First-principles data

## SrV4O8 (P21/c)
r²SCAN+U results
remark: not an altermagnet
maximum spin polarization of the current over all directions: 0.00 %
maximum altermagnetic spin splitting: 0.00 eV
mean altermagnetic spin-splitting energy ⟨ΔE⟩: 0.000 eV

## LiNiO<sub>2</sub> (lithium nickel oxide) (P2<sub>1</sub>/c)
r²SCAN+U results
remark: not an altermagnet
maximum spin polarization of the current over all directions: 0.00 %
maximum altermagnetic spin splitting: 0.00 eV
mean altermagnetic spin-splitting energy ⟨ΔE⟩: 0.000 eV

## TiVSiO5 (C2/c)
r²SCAN+U results
remark: not an altermagnet
maximum spin polarization of the current over all directions: 0.00 %
maximum altermagnetic spin splitting: 0.00 eV
mean altermagnetic spin-splitting energy ⟨ΔE⟩: 0.000 eV